Sr4AsBiO (space group I4mm) (on the lattice of Sr4PBiO) was studied in r²SCAN, where its lowest zone-center optical phonon frequency (negative if imaginary) equals 63.09 cm-1, its average ε∞ equals 7.348 and its n∞ (orientational average) equals 2.711. Within r²SCAN, La2Al2TeSe3 (space group Pm) is found to have a lowest zone-center optical phonon frequency (negative if imaginary) of 77.52 cm-1.